Computed values

trigonal Mo$_{2}$TiC$_{2}$ (P-3m1, #164) by r²SCAN -> conventional cell volume 57.15 Å³, number of formula units Z 1
rhombohedral ZnIr$_{2}$Y (R3m, #160) by HISS -> unit cell volume (hexagonal axes) 226.0 Å³, number of atoms in the cell 12, volume per atom 18.84 Å³
cubic HgBa (Pm-3m, #221) by LDA -> volume of the unit cell 65.96 Å³, number of formula units Z 1
orthorhombic PbGe$_{2}$S$_{2}$Se (Cmc2$_{1}$, #36) by PBEsol -> conventional cell volume (24 atoms) 584.4 Å³
Ti6AlIn2N3 (C2/m) by LDA -> cell volume (Z = 2) 319.8 Å³
rock-salt ZrN (Fm-3m, #225) by r²SCAN -> volume of the unit cell 96.57 Å³, number of formula units Z 4
monoclinic Nb$_{3}$ZrN$_{6}$ (P2$_{1}$/m, #11) by r²SCAN -> unit cell volume (20 atoms) 219.8 Å³
cristobalite-type GeO$_{2}$ (P4$_{1}$2$_{1}$2, #92) by MACE-MPA-0 (machine-learned potential) -> cell volume 193.3 Å³, number of formula units Z 4
tetragonal ordered NiMoSi$_{1.5}$Ge$_{0.5}$ (P4mm, #99) by r2SCAN+rVV10 -> conventional cell volume (8 atoms) 102.4 Å³
triclinic C$_{10}$H$_{12}$N$_{2}$O$_{4}$ (P-1, #2) by rVV10 -> unit-cell volume (Z = 1) 241.5 Å³
hexagonal WC (P-6m2) by r²SCAN -> unit cell volume 20.82 Å³, number of formula units Z 1
trigonal BeCd$_{2}$S$_{2}$Se (P3m1, #156) by PET-OMAD-S (machine-learned potential) -> conventional cell volume 132.4 Å³, number of formula units Z 1, volume per atom 22.07 Å³